Simulation summary

## Be1 Te2 Zn1 (Pmn2₁), uniaxial strain ∥ [001]: -1.2%
WC results
computed bandgap energy: 2.02 eV

## Au3 H1 P4 Si4 (P6₃mc)
r2SCAN meta-GGA results
computed bandgap energy: 1.09 eV

## Co1 F6 Tl1 (R-3)
PBEsol+SOC results
computed bandgap energy: 0.00 eV

## Se2 Sn1 Sr1 (P4/mmm)
HSE06 hybrid DFT results
computed bandgap energy: 0.28 eV

## Be4 Se5 Zn1 (R3m)
DD-r²SCANH with spin-orbit coupling results
computed bandgap energy: 3.44 eV

## Fe6CoPt2Ni (P4mm), (110) surface, 5.8 Å film
HSEsol results
computed bandgap energy: 0.00 eV

## Cd1 Mg2 Se5 Zn2 (R3m)
GW (G0W0@r²SCAN) results
computed bandgap energy: 2.42 eV

## tungsten-bronze-type K₃Li₂Nb₅O₁₅
HSE06 hybrid DFT results
computed bandgap energy: 4.16 eV
experiment: band gap 3.2 eV (298 K)